First-principles data

Crystal, Space group, Theory, Self-trapped electron level depth [eV], EST (electron) [eV]
UCdPbO6, "P312, trigonal", r²SCAN, 0.81, 0.31